Calculated properties

crystal	space group	case	method	result
Y₂Fe₃CoSi₄	P4/nmm	-	r2SCAN	D_calc 5.62 g/cc; decomposition energy (negative if stable) 3 meV/atom; cohesive energy per atom 5.18 eV/atom; density of states at the Fermi energy 0.38 per eV per atom
Ru₃Ir	P6̄m2	(112̄0) face, t_film = 8.1 Å	vdW-DF-cx	density of states within about 0.2 eV of the Fermi energy 1.452 states/eV per atom